crystal & symmetry & measured & functional & lattice constant a [Å] & lattice constant b [Å] & lattice constant c [Å] & density [g/cm³] & mean distance to the nearest neighbour [Å] \\
\hline
marcasite FeTe2 & Pnnm & a = 5.26 Å (ε, oP6, on the paper's own axes), density = 8.057 g/cm³ (frohbergite, calculated from X-ray cell) & DFT-PBEsol & 5.175 & 6.162 & 3.834 & 8.451 & 2.515 \\